First-principles data

TlAu3O6 (C2/m, #12) | HSE06+D3 | cell volume V: 284.8 Å³ | number of formula units Z: 2 | volume per atom: 14.24 Å³
SrPd2Si2 (I4/mmm, #139) | PBEsol | cell volume V (10 atoms): 181.2 Å³ | volume per atom: 18.12 Å³
Ba2In2O5 (C2/m) | r2SCAN | cell volume V (18 atoms): 309.4 Å³
HfTaSi (P4/nmm, #129) | r²SCAN+SOC | cell volume V: 106.2 Å³ | number of formula units Z: 2
GdIn3 (Pm-3m, #221) | PBEsol | cell volume V (Z = 1): 96.00 Å³ | volume per atom: 24.00 Å³
LuYZrTa (Pmm2, #25) | SevenNet-l3i5 (machine-learned potential) | cell volume V: 99.25 Å³ | number of formula units Z: 1
Cd3STe2 (P-3m1, #164) | PET-OMAD-S (machine-learned potential) | cell volume V: 146.7 Å³ | number of atoms in the cell: 6
TiIr7 (Fm-3m, #225) | PBEsol | cell volume V (32 atoms): 449.7 Å³